Simulation summary

According to HSE06, NpNF [#59] has a calculated bandgap energy of 1.8 eV.
According to r²SCAN+rVV10, Rb3TaPoSe3 [#160] has an energy separation ΔE to the next valence band of 0.00 eV.
According to r²SCAN with HSE06 band edges, the ScGe–CdSe(10-10) interface (remark: this method failed its lab check) has a Schottky barrier height for electrons of -0.32 eV and a Schottky barrier height for holes of 1.73 eV.
At the r2SCAN level, Pd2OCl2 [#141] shows a static k value of 8.